DFT results

## CrSCl (chromium thiochloride) in P3m1, free-standing 2D crystal, 2-layer-thick film
rVV10 results
remark: doubtful
surface IP: 6.44 eV

## CuAlTeS in Cc, (110) surface, ending in Cu over Te and Cu, from the bulk band edges
hybrid DFT (HSE06) results
surface IP: 5.56 eV

## CaSiP$_2$ (102) in P4$_1$2$_1$2, terminated by 2 Ca (out of Ca$_3$Si) over Si (out of Ca$_3$Si) and P, from the bulk band edges
DFT (r2SCAN) results
surface IP: 4.61 eV

## MgNiO$_3$ (10-14) in R-3, terminated by O over 2 O, from the bulk band edges
r2SCAN+U results
surface IP: 7.60 eV

## 6H-Ba$_3$Cr$_2$WO$_9$ (10-12) in P6$_3$/mmc, terminated by Ba (out of BaO$_2$) over a half-occupied layer of Ba, 2 O (out of BaO$_2$), Cr, 2 O, O, Ba, Cr$_2$W$_2$O$_8$, Ba, O, 2 O, Cr and BaO$_2$, from the bulk band edges
hybrid DFT (HSE06) results
surface IP: 4.30 eV

## BiCrO$_4$F (110) in C2/m, terminated by F over O, from the bulk band edges
hybrid DFT (HSE06) results
surface IP: 8.76 eV

## SmMg₂H₇ in #92, (101) surface plane, outermost layer half a plane of H, subsurface MgH₂ (out of Mg₂H₃), Mg₂H₂ (out of Mg₂H₃) and Mg, from the bulk band edges
DFT (r2SCAN) results
remark: 4f levels left out
surface IP: 4.88 eV

## YWN$_3$ (001) in Cmcm, film thickness 12.0 Å
TM results
surface IP: 6.38 eV

## Ni2TiO4 in Fd-3m, (110) surface, ending in half a plane of NiO2 over NiTiO2, from the bulk band edges
r2SCAN+U results
surface IP: 5.88 eV

## CaTaO$_2$N (calcium tantalum oxynitride) in Pmc2$_1$, (110) facet, terminated by O over Ta, O and Ca$_2$ON, from the bulk band edges
DFT (r2SCAN) results
surface IP: 5.42 eV

## AgCuIn$_2$Te$_4$ (101) in I-4, terminated by Te over In and Te, from the bulk band edges
r2SCAN+rVV10 results
surface IP: 5.05 eV

## LaVO4 in I41/a, (001) surface, 8.9 Å film
DFT (r2SCAN) results
surface IP: 7.06 eV